First-principles data

SrFe4Si2P2 (P4/mmm) by DFT (r2SCAN) -> net magnetic moment μ 0.00 μB per atom